Calculated properties

## aluminum antimonide, start: r²SCAN
derived from G0W0 from r2SCAN results
calculated mismatch between the G0W0 gap and 0.95 eV: 1.04 eV